At the r2SCAN meta-GGA level, the Cu2ScO4(111) surface (C2/c) (terminated by half a layer of Cu, with 2 O beneath) shows a directionally averaged tensile surface stress of 1.7 N/m. At the r2SCAN+rVV10 level, the (11-3) surface of KHgSbS3 (C2/c) (ending in half a plane of K over S) shows a directionally averaged tensile surface stress of 0.2 N/m. According to r2SCAN meta-GGA, the Ni7PtSi8(-111) surface (P-1) (terminated by 2 Si, with NiPt beneath) has a directionally averaged tensile surface stress of 1.9 N/m. According to r2SCAN meta-GGA, the YWC2(100) surface (Pnma) (C-terminated, with C and YW beneath) has a directionally averaged tensile surface stress of -4.3 N/m. At the r2SCAN+rVV10 level, the BiSbTe(210) surface (Pnma) (Te-terminated, with Bi, Sb and Te beneath) shows a directionally averaged tensile surface stress of -0.3 N/m. At the r2SCAN meta-GGA level, the (115) surface of SrCa19 (P4/mmm) (ending in SrCa19 over SrCa19) shows a directionally averaged tensile surface stress of -0.1 N/m. According to r2SCAN meta-GGA, the Sr3Nb2O7(001) surface (I4/mmm) (O-terminated, with Sr beneath) has a directionally averaged tensile surface stress of 1.1 N/m. At the r2SCAN meta-GGA level, the (100) surface of SrPt2Ge2 (P4/nmm) (ending in SrPt2Ge2 over SrPt2Ge2) shows a directionally averaged tensile surface stress of 1.8 N/m. At the r2SCAN meta-GGA level, the (0001) surface of SnP3 (R-3m) (ending in Sn over 3 P) shows a directionally averaged tensile surface stress of 1.1 N/m. According to r2SCAN meta-GGA, the ordered Ba0.25Sr0.5Ca0.25(111) surface (Fm-3m) (terminated by half a layer of Ba, with Sr beneath) has a directionally averaged tensile surface stress of 0.3 N/m. At the r2SCAN meta-GGA level, the CaNiGa2(100) surface (Cmcm) (CaNiGa2-terminated, with CaNiGa2 beneath) shows a directionally averaged tensile surface stress of 0.7 N/m. At the r2SCAN meta-GGA level, the BaAlGe(0001) surface (P-6m2) (terminated by half a layer of Ba, with AlGe beneath) shows a directionally averaged tensile surface stress of 0.7 N/m. At the r2SCAN meta-GGA level, the DyAl3(10-11) surface (R-3m) (terminated by half a layer of DyAl, with Dy beneath) shows a directionally averaged tensile surface stress of 1.4 N/m. At the r2SCAN meta-GGA level, the (010) surface of orthorhombic BaSi2 (Pnma) (ending in Si over Ba2Si2) shows a directionally averaged tensile surface stress of 0.1 N/m. At the r2SCAN meta-GGA level, the SrCu2Ga(0001) surface (R-3m) (terminated by half a layer of Sr, with Cu beneath) shows a directionally averaged tensile surface stress of 0.2 N/m. According to r2SCAN meta-GGA, the Sc4Ir3Zn(10-11) surface (R-3m) (terminated by half a layer of Zn, with Sc beneath) has a directionally averaged tensile surface stress of 1.0 N/m.